Computed values

vdW-DF2 predicts that CuC4N2H4Cl2 in C2/m has a lowest zone-centre optic mode frequency (negative when imaginary) of 90.34 cm^-1.

r²SCAN+rVV10 gives tetragonal Pa1 Sb2 in P4/nmm, tetragonal an E_form of -0.6 eV/atom.

DD-RSH-CAM predicts that rhombohedral Al3 Rh1 S6 in R-3, rhombohedral ([0001] axis strained uniaxially by +0.8%) has a calculated band gap of 2.1 eV.

HSE06 predicts that a complex of an As-on-N substitution and a Sc-on-Ga substitution in Ga1 N1 (remark: shallow levels aren't counted) has a maximum stable charge of 2 e and a min. stable charge state of 0 e.

LDA predicts that monoclinic Cr1 Pt6 Ru2 in C2/m, monoclinic (remark: not the ground state; doubtful: it includes the strain energy of another functional's geometry) has an E_form of 0.0 eV/atom.

MS-B86bl predicts that the (100) surface of tetragonal Al1 Au1 Ca1 in P4/nmm, tetragonal (19.3 Å slab) has a density of states within about 0.2 eV of the Fermi energy of 0.495 states/eV per atom.

r2SCAN predicts that orthorhombic Cu2 Ga1 Nd1 O7 Sr2 in Ima2, orthorhombic (remark: 4f levels left out) has an E above hull of 0.0 meV/atom, a calculated density of 6.04 g/cm³ and a total magnetization excluding 4f moments of 0.00 μB per formula unit.

LDA gives an Al-on-Ge substitution in a sheet of Ge1 Se1 (doped with 3.7% aluminum) (remark: doubtful) an ionization potential of 4.6 eV.

HSE06 gives the (100) surface of Sr2Pd in I4/mcm (7.4 Å film) a density of states within about 0.2 eV of the Fermi energy of 0.393 states/eV per atom.

r²SCAN+rVV10 gives monoclinic Bi2 Cl2 Se1 in C2/m, monoclinic a calculated smallest direct band-gap energy Eg,dir of 0.98 eV and a calculated E_gap with SO coupling of 0.00 eV.

HSE06 gives monoclinic Be1 Mg1 Se2 in Cm, monoclinic an atomic volume of 21 Å^3/atom.

r2SCAN gives triclinic Ca2 Cu2 Ga1 La1 O7 in P1, triclinic a density-of-states mass of conduction electrons of 2.0 m₀, an effective conduction band density of states (300 K) of 7e+19 per cm³, an E(next same-spin CB) − E(lowest CB) of 0.24 eV, an energy separation to the opposite-spin conduction band minimum of 0.01 eV, an effective mass of a hole (m*h) of 0.58 m₀ and a hole DOS effective mass of 1.3 m₀.

r²SCAN+rVV10 with HSE06 band edges gives a vertical HfSeS/PdSe2 heterostructure of monolayers (remark: this method failed a lab check: barrier for holes) a valence-band offset (PdSe2 minus HfSeS) of 0.133 eV.

HSE06 + SOC predicts that SrAgScSe3 in P21/m has an undoped thermopower at 900 K with ∇T along the direction of best electrical conduction of 36 uV/K, an undoped Seebeck coefficient along the second-best conducting direction at 900 K of -601 uV/K and a thermoelectric power of the undoped crystal along its least conducting principal axis at 900 K of 132 uV/K.

r2SCAN predicts that rhombohedral Mg2 O6 Te1 Zn1 in R3, rhombohedral has an elastic constant C15 of 6.5 GPa.

r2SCAN predicts that hexagonal Cd1 Ce1 Tl1 in P6_3/mmc, hexagonal has an average Bader charge of Ce of 1.28 e, an average Bader charge of Cd of -0.34 e and an average Bader charge of Tl of -0.94 e.